Computed values

KBaHgSb [F-43m] by PBEsol → bulk modulus K 26 GPa
tetragonal Ru2FeO6 [No. 136] by r²SCAN+U → bulk modulus K 231 GPa